1. rhombohedral Al7Ga7Sb2As12 (R3), well-separated dopants: DFT (PBEsol) defect pairing energy (negative when pairing is favourable) 0.072 eV